According to hybrid DFT (HSE06), a vacancy on the Te sublattice in Al₂CaTe₄ (P4/nbm, no. 125) has a (2+/0) thermodynamic transition level above the valence band edge of 0.86 eV and a (2+/0) thermodynamic transition level below the conduction band edge of 1.12 eV.
According to DD-RSH-CAM, an interstitial H atom in CuBiS₂ (Pnma, no. 62) (remark: further charges may be stable) has a (+/−) thermodynamic transition level above the valence band edge of 0.99 eV and a (+/−) thermodynamic transition level below the conduction band edge of 0.48 eV.
According to PBE0, a Ca–Sr defect pair (Ca_Zr–Sr_Zr) in baddeleyite (ZrO₂) (remark: the host may rearrange around Ca_Zr–Sr_Zr(-2)) has a (2−/4−) thermodynamic transition level above the valence band edge of 2.46 eV.
According to r2SCAN with HSE06 band edges, antisite Bi on the Ca sublattice in Bi₂CaO₄ (C2/m, no. 12) (remark: further charges may be stable) has a (3+/+) thermodynamic transition level above the valence band edge of 1.12 eV and a (3+/+) thermodynamic transition level below the conduction band edge of 1.80 eV.
According to r2SCAN with HSE06 band edges, O replacing P in Zn₂CuCa₂P₃ (P6₃/mmc, no. 194) (4f (1/3, 2/3, z) with z = 0.07) (remark: further charges may be stable) has a (+/−) thermodynamic transition level above the valence band edge of 0.09 eV and a (+/−) thermodynamic transition level below the conduction band edge of 0.80 eV.
According to hybrid DFT (HSE06), Ce on Ti's site in alpha-TiNI (Pmmn) (remark: further charges may be stable) has a (2+/0) thermodynamic transition level above the valence band edge of 0.08 eV and a (2+/0) thermodynamic transition level below the conduction band edge of 0.47 eV.
At the r2SCAN with HSE06 band edges level, Li on Cd's site in chalcopyrite CdGeP2 (I-42d) shows a (0/−) thermodynamic transition level above the valence band edge of 0.02 eV and a (0/−) thermodynamic transition level below the conduction band edge of 1.65 eV.
At the r2SCAN+rVV10 with HSE06 band edges level, an interstitial H atom in Ga₂Ca₅Sb₆ (Pbam, no. 55) shows a (0/−) thermodynamic transition level above the valence band edge of 0.02 eV and a (0/−) thermodynamic transition level below the conduction band edge of 0.35 eV.
According to DFT (r2SCAN), Ru replacing Ge in amorphous Ge₃₃.₃₃O₆₆.₆₇ (site average) (remark: the same calculation in HSE06 failed its lab check; a learned potential made the glass) has a (2+/+) thermodynamic transition level above the valence band edge of 0.31 eV, a (+/0) thermodynamic transition level above the valence band edge of 1.65 eV, a (0/−) thermodynamic transition level above the valence band edge of 3.23 eV and a (−/2−) thermodynamic transition level above the valence band edge of 4.52 eV.
At the r2SCAN with HSE06 band edges level, interstitial Li in ZnO (P63mc) shows a (+/0) thermodynamic transition level above the valence band edge of 2.41 eV and a (+/0) thermodynamic transition level below the conduction band edge of 0.03 eV.
According to r2SCAN+rVV10 with HSE06 band edges, As vacancy in As2SeS2 (P21/c) (site 4e at 0.29 0.67 0.98) has a (+/−) thermodynamic transition level above the valence band edge of 0.91 eV, a (+/−) thermodynamic transition level below the conduction band edge of 0.88 eV, a (−/3−) thermodynamic transition level above the valence band edge of 1.53 eV and a (−/3−) thermodynamic transition level below the conduction band edge of 0.27 eV.
At the r2SCAN+rVV10 with HSE06 band edges level, F replacing S in PtS₂ (R-3m, no. 166) shows a (+/0) thermodynamic transition level above the valence band edge of 1.15 eV, a (+/0) thermodynamic transition level below the conduction band edge of 0.93 eV, a (0/−) thermodynamic transition level above the valence band edge of 1.75 eV and a (0/−) thermodynamic transition level below the conduction band edge of 0.32 eV.
At the r2SCAN with HSE06 band edges level, Co on Ga's site in chalcopyrite AgGaSe2 (I-42d) shows a (0/−) thermodynamic transition level above the valence band edge of 0.51 eV and a (0/−) thermodynamic transition level below the conduction band edge of 0.89 eV.
At the DD-RSH-CAM level, a vacancy on the O sublattice in Ti₂BaO₅ (Pnma, no. 62) (crystallographic site 4c, frac. coords. [0.27, 0.25, 0.72]) (remark: further charges may be stable) shows a (2+/+) thermodynamic transition level above the valence band edge of 4.29 eV, a (+/0) thermodynamic transition level above the valence band edge of 6.01 eV and a (+/0) thermodynamic transition level below the conduction band edge of 0.01 eV.
According to hybrid DFT (HSE06), Sn replacing C in 4H-SiC (on the 2b lattice site, (x, y, z) = (1/3, 2/3, 0.44)) has a (3+/2+) thermodynamic transition level above the valence band edge of 0.08 eV, a (3+/2+) thermodynamic transition level below the conduction band edge of 3.06 eV, a (2+/+) thermodynamic transition level above the valence band edge of 0.41 eV, a (2+/+) thermodynamic transition level below the conduction band edge of 2.73 eV, a (+/0) thermodynamic transition level above the valence band edge of 0.92 eV and a (+/0) thermodynamic transition level below the conduction band edge of 2.22 eV.
At the hybrid DFT (HSE06) level, a vacancy on the Li sublattice in GaLiK₂F₆ (Fm-3m, no. 225) (remark: further charges may be stable) shows a (0/−) thermodynamic transition level above the valence band edge of 0.88 eV and a (0/−) thermodynamic transition level below the conduction band edge of 8.15 eV.
According to r2SCAN with HSE06 band edges, N on S's site in AgAlP2S6 (Fdd2) (site 16b at 0.02 0.24 0.5) has a (0/−) thermodynamic transition level above the valence band edge of 0.76 eV and a (0/−) thermodynamic transition level below the conduction band edge of 2.40 eV.
At the hybrid DFT (HSE06) level, a vacancy on the Y sublattice in Zr₃Y₄O₁₂ (P-1, no. 2) (Wyck. 2i, x/a = 0.3, y/b = 0.13, z/c = 0.61) (remark: further charges may be stable) shows a (3+/+) thermodynamic transition level above the valence band edge of 0.92 eV, a (3+/+) thermodynamic transition level below the conduction band edge of 4.90 eV, a (+/0) thermodynamic transition level above the valence band edge of 1.46 eV, a (+/0) thermodynamic transition level below the conduction band edge of 4.36 eV, a (0/−) thermodynamic transition level above the valence band edge of 1.58 eV and a (0/−) thermodynamic transition level below the conduction band edge of 4.24 eV.
At the DD-RSH-CAM level, antisite Hg on the Cd sublattice in ordered Hg₀.₅Cd₀.₅O (R-3m, no. 166) shows a (+/0) thermodynamic transition level above the valence band edge of 0.83 eV and a (+/0) thermodynamic transition level below the conduction band edge of 2.02 eV.
According to hybrid DFT (HSE06), Al on Zr's site in Pb5ZrTi4O15 (Cmm2) (remark: further charges may be stable) has a (0/−) thermodynamic transition level above the valence band edge of 0.01 eV and a (0/−) thermodynamic transition level below the conduction band edge of 3.19 eV.
According to r2SCAN with HSE06 band edges, the Y self-interstitial in YAM (Al₂Y₄O₉) has a (0/−) thermodynamic transition level above the valence band edge of 5.42 eV, a (0/−) thermodynamic transition level below the conduction band edge of 0.62 eV, a (−/2−) thermodynamic transition level above the valence band edge of 5.70 eV, a (−/2−) thermodynamic transition level below the conduction band edge of 0.34 eV, a (2−/3−) thermodynamic transition level above the valence band edge of 5.74 eV and a (2−/3−) thermodynamic transition level below the conduction band edge of 0.29 eV.
At the hybrid DFT (HSE06) level, a vacancy on the B sublattice in NaBS₂O₈ (P2/c, no. 13) shows a (+/0) thermodynamic transition level above the valence band edge of 1.23 eV, a (+/0) thermodynamic transition level below the conduction band edge of 7.01 eV, a (0/−) thermodynamic transition level above the valence band edge of 2.62 eV, a (0/−) thermodynamic transition level below the conduction band edge of 5.63 eV, a (−/2−) thermodynamic transition level above the valence band edge of 3.04 eV and a (−/2−) thermodynamic transition level below the conduction band edge of 5.20 eV.
According to r2SCAN with HSE06 band edges, interstitial O in Ba3ZnPtO6 (R-3c) has a (0/2−) thermodynamic transition level above the valence band edge of 2.02 eV and a (0/2−) thermodynamic transition level below the conduction band edge of 2.29 eV.
According to hybrid DFT (HSE06), F replacing O in amorphous La₁₈.₁₈Hf₁₈.₁₈O₆₃.₆₄ (site average) (remark: this method failed its lab check; a learned potential made the glass; the carrier often lies away from the defect) has a (+/0) thermodynamic transition level above the valence band edge of 4.67 eV, a (+/0) thermodynamic transition level below the conduction band edge of 0.66 eV, a (0/−) thermodynamic transition level above the valence band edge of 4.54 eV, a (0/−) thermodynamic transition level below the conduction band edge of 0.79 eV, a (+/−) thermodynamic transition level above the valence band edge of 4.61 eV and a (+/−) thermodynamic transition level below the conduction band edge of 0.72 eV.